{"compound": "monoclinic Br2 Nb1 Se2", "space_group": "C2/m", "method": "an optimally tuned hybrid (PBE-based)", "short-range HFX fraction α_SR (tuned) [%]": 8.8, "Wannier function spread (tuning orbital) [Å²]": 3.41}
{"compound": "tetragonal Br2 F1 K1", "space_group": "P4/mmm", "method": "an optimally tuned hybrid (PBE-based)", "short-range HFX fraction α_SR (tuned) [%]": 43.7, "Wannier function spread (tuning orbital) [Å²]": 1.55}
{"compound": "trigonal B3 Cu2 I2 N3", "space_group": "P321", "method": "an optimally tuned hybrid (PBE-based)", "short-range HFX fraction α_SR (tuned) [%]": 28.8, "Wannier function spread (tuning orbital) [Å²]": 0.55}
{"compound": "β-rubidium oxalate", "method": "an optimally tuned hybrid (PBE-based)", "short-range HFX fraction α_SR (tuned) [%]": 41.3, "Wannier function spread (tuning orbital) [Å²]": 3.75}
{"compound": "orthorhombic gallium antimonate", "space_group": "Cmmm", "method": "an optimally tuned hybrid (PBE-based)", "short-range HFX fraction α_SR (tuned) [%]": 26.2, "Wannier function spread (tuning orbital) [Å²]": 0.84}
{"compound": "rhombohedral cesium hexafluorophosphate", "space_group": "R-3m", "method": "an optimally tuned hybrid (PBE-based)", "short-range HFX fraction α_SR (tuned) [%]": 52.5, "Wannier function spread (tuning orbital) [Å²]": 3.24}
{"compound": "tetragonal Na2 Se4 Ti1 Zn1", "space_group": "I-4", "method": "an optimally tuned hybrid (PBE-based)", "short-range HFX fraction α_SR (tuned) [%]": 33.3, "Wannier function spread (tuning orbital) [Å²]": 2.50}
{"compound": "monoclinic O6 Sr2 Ta1 Tl1", "space_group": "P2₁/c", "method": "an optimally tuned hybrid (PBE-based)", "short-range HFX fraction α_SR (tuned) [%]": 22.3, "Wannier function spread (tuning orbital) [Å²]": 1.25}
{"compound": "monoclinic LaTaO4", "space_group": "P21/c", "method": "an optimally tuned hybrid (PBE-based)", "short-range HFX fraction α_SR (tuned) [%]": 23.9, "Wannier function spread (tuning orbital) [Å²]": 1.17}
{"compound": "CuAlGe2As4", "space_group": "I-4", "method": "an optimally tuned hybrid (PBE-based)", "short-range HFX fraction α_SR (tuned) [%]": 22.3, "Wannier function spread (tuning orbital) [Å²]": 1.00}
{"compound": "tetragonal Ac1 Cl4 Cu1", "space_group": "I4₁/a", "method": "an optimally tuned hybrid (PBE-based)", "short-range HFX fraction α_SR (tuned) [%]": 34.0, "Wannier function spread (tuning orbital) [Å²]": 1.76}
{"compound": "vacancy-ordered double perovskite rubidium hexabromostannate", "space_group": "Fm-3m", "method": "an optimally tuned hybrid (PBE-based)", "short-range HFX fraction α_SR (tuned) [%]": 40.9, "Wannier function spread (tuning orbital) [Å²]": 1.74}
{"compound": "BaTaO2N", "space_group": "Pmc21", "method": "an optimally tuned hybrid (PBE-based)", "short-range HFX fraction α_SR (tuned) [%]": 17.1, "Wannier function spread (tuning orbital) [Å²]": 2.21}
{"compound": "defect chalcopyrite cadmium indium telluride", "space_group": "I-4", "method": "an optimally tuned hybrid (PBE-based)", "short-range HFX fraction α_SR (tuned) [%]": 30.2, "Wannier function spread (tuning orbital) [Å²]": 3.43}
{"compound": "rhombohedral F3 Li1 Pb1", "space_group": "R3c", "method": "an optimally tuned hybrid (PBE-based)", "short-range HFX fraction α_SR (tuned) [%]": 38.2, "Wannier function spread (tuning orbital) [Å²]": 1.80}
{"compound": "monoclinic mercurous tungstate", "space_group": "P2/c", "method": "an optimally tuned hybrid (PBE-based)", "short-range HFX fraction α_SR (tuned) [%]": 43.3, "Wannier function spread (tuning orbital) [Å²]": 2.61}
{"compound": "wurtzite ZnO", "space_group": "P63mc", "method": "an optimally tuned hybrid (PBE-based)", "short-range HFX fraction α_SR (tuned) [%]": 26.9, "Wannier function spread (tuning orbital) [Å²]": 0.99}